Computed values

According to r2SCAN+rVV10, a SrZrO3(010) [Pnma]/Rh(100) [Fm-3m] stack (remark: it rests on a soft mode; this method missed its lab check) has a zero-frequency relative permittivity of the film in the normal direction of 34.6.